First-principles data

C$_{16}$H$_{12}$Cl$_{2}$CoN$_{8}$ (P-1, No. 2) / r²SCAN+rVV10 / elastic constant (C44): 2.0 GPa / elastic constant (C55): 9.3 GPa / elastic constant (C66): 7.2 GPa / elastic constant (C14): 1.2 GPa / elastic constant (C15): 1.2 GPa / elastic constant (C16): -0.4 GPa
RuCu$_{2}$AgF$_{8}$ (P$\bar{1}$) / r2SCAN meta-GGA / elastic constant (C45): -2.7 GPa / elastic constant (C46): -10.8 GPa / elastic constant (C56): -5.2 GPa
KCu$_{2}$H$_{3}$Se$_{2}$O$_{10}$ (C2/m, No. 12) / r2SCAN meta-GGA / elastic constant (C46): 1.1 GPa
Ba$_{3}$Al$_{2}$P$_{4}$ (C2/c, No. 15) / r²SCAN+rVV10 / elastic constant (C44): 23.0 GPa / elastic constant (C55): 18.8 GPa / elastic constant (C66): 29.3 GPa / elastic constant (C15): -13.8 GPa / elastic constant (C25): -0.7 GPa / elastic constant (C35): 11.8 GPa
TaO$_{2}$ (tantalum dioxide) (P2$_{1}$/c, No. 14) / r2SCAN meta-GGA / elastic constant (C11): 387 GPa / elastic constant (C12): 212 GPa / elastic constant (C13): 190 GPa / elastic constant (C22): 330 GPa / elastic constant (C23): 190 GPa / elastic constant (C33): 407 GPa
La$_{3}$Cu$_{2}$Si$_{3}$ (Cmcm, No. 63) / r2SCAN meta-GGA / elastic constant (C44): 36.8 GPa / elastic constant (C55): 46.8 GPa / elastic constant (C66): 35.4 GPa
Ba2SiAs2 (P21/c) / r²SCAN+rVV10 / elastic constant (C11): 79.2 GPa / elastic constant (C12): 24.3 GPa / elastic constant (C13): 16.8 GPa / elastic constant (C22): 70.7 GPa / elastic constant (C23): 20.9 GPa / elastic constant (C33): 91.0 GPa
BaSrMg$_{10}$ (Pmmm, No. 47) / r2SCAN meta-GGA / elastic constant (C11): 72.3 GPa / elastic constant (C12): 13.6 GPa / elastic constant (C13): 13.9 GPa / elastic constant (C22): 52.4 GPa / elastic constant (C23): 20.2 GPa / elastic constant (C33): 51.5 GPa
Zr$_{3}$Pt$_{3}$ZnIn$_{2}$ (Amm2, No. 38) / r2SCAN meta-GGA / elastic constant (C11): 182 GPa / elastic constant (C12): 112 GPa / elastic constant (C13): 121 GPa / elastic constant (C22): 243 GPa / elastic constant (C23): 112 GPa / elastic constant (C33): 249 GPa
La5Sb3 (P63/mcm) / r²SCAN+rVV10 / elastic constant (C11): 107 GPa / elastic constant (C12): 46.0 GPa / elastic constant (C13): 28.6 GPa / elastic constant (C33): 93.0 GPa / elastic constant (C44): 28.9 GPa
tetragonal Na3SbS4 (P-421c) / r2SCAN meta-GGA / elastic constant (C11): 46.7 GPa / elastic constant (C12): 8.1 GPa / elastic constant (C13): 16.6 GPa / elastic constant (C33): 33.4 GPa / elastic constant (C44): 4.7 GPa / elastic constant (C66): 11.7 GPa
Eu$_{3}$Ga$_{2}$P$_{4}$ (C2/c, No. 15) / r2SCAN meta-GGA / elastic constant (C46): -1.4 GPa
Sc$_{3}$In$_{3}$TiS$_{8}$ (R-3m, No. 166) / r2SCAN meta-GGA / elastic constant (C11): 103 GPa / elastic constant (C12): 24.7 GPa / elastic constant (C13): 18.6 GPa / elastic constant (C33): 72.0 GPa / elastic constant (C44): 22.2 GPa / elastic constant (C14): -7.0 GPa
MnCu$_{4}$Zn$_{5}$ (P4/mmm, No. 123) / r2SCAN meta-GGA / elastic constant (C11): 149 GPa / elastic constant (C12): 103 GPa / elastic constant (C13): 118 GPa / elastic constant (C33): 135 GPa / elastic constant (C44): 96.7 GPa / elastic constant (C66): 85.5 GPa
Ni$_{2}$CoSb (P4/mmm, No. 123) / r2SCAN meta-GGA / elastic constant (C11): 271 GPa / elastic constant (C12): 144 GPa / elastic constant (C13): 120 GPa / elastic constant (C33): 305 GPa / elastic constant (C44): 87.3 GPa / elastic constant (C66): 111 GPa
Zr$_{2}$Zn (I4/mmm, No. 139) / r2SCAN meta-GGA / elastic constant (C11): 152 GPa / elastic constant (C12): 70.5 GPa / elastic constant (C13): 90.7 GPa / elastic constant (C33): 125 GPa / elastic constant (C44): 79.9 GPa / elastic constant (C66): 35.2 GPa